First-principles data

Task: estimate the DFT-HSE06 result for rhombohedral Ba3MoO6 (R-3).
Answer: cell volume V (hexagonal axes) 1094 Å³ and number of atoms in the cell 60

Task: estimate the DFT-HSE06 result for tetragonal Al2Co3Ta (P4/mmm).
Answer: volume of the unit cell 71.85 Å³ and number of formula units Z 1

Task: estimate the DFT-r2SCAN result for cubic Mn23Yb6 (Fm-3m).
Answer: unit cell volume 2061 Å³ and number of formula units Z 4

Task: estimate the DFT-r2SCAN result for trigonal Al2Ga3InP6 (P3m1).
Answer: volume of the conventional unit cell (Z = 1) 254.2 Å³